Simulation summary

| compound | symmetry | method | result |
|---|---|---|---|
| GaPdZnO4 | C2/m | r²SCAN | constant-volume heat capacity at 50 K 17.5 J/(mol K); constant-volume heat capacity at 100 K 53.2 J/(mol K); constant-volume heat capacity at 200 K 107.8 J/(mol K); constant-volume heat capacity at 298 K 136.5 J/(mol K); constant-volume heat capacity at 600 K 163.1 J/(mol K); constant-volume heat capacity at 1000 K 170.1 J/(mol K) |
| YGdN2 | R-3m | r²SCAN | E_above_hull 3 meV per atom; cohesive energy of the solid 6.30 eV atom⁻¹; Fermi-level density of states 0.006 per eV per atom; bare electronic specific heat coefficient γ 0.060 mJ/(mol K²); calculated density 7.57 g/cm^3 |
| In2ZrMg | I4/mmm | r²SCAN | E_above_hull 97 meV per atom; cohesive energy of the solid 3.33 eV atom⁻¹; Fermi-level density of states 0.49 per eV per atom; bare electronic specific heat coefficient γ 4.60 mJ/(mol K²); calculated density 6.50 g/cm^3 |
| SnNiTe4 | P2/m | r2SCAN+rVV10 | E_above_hull 65 meV per atom; cohesive energy of the solid 3.22 eV atom⁻¹; Fermi-level density of states 0.37 per eV per atom; bare electronic specific heat coefficient γ 5.28 mJ/(mol K²); calculated density 7.07 g/cm^3; formation enthalpy with spin-orbit coupling -0.153 eV atom⁻¹ |